{"formula": "BaCu9Al4", "sg": "R-3m", "xc": "r²SCAN", "atomic volume [A^3/atom]": 15.1}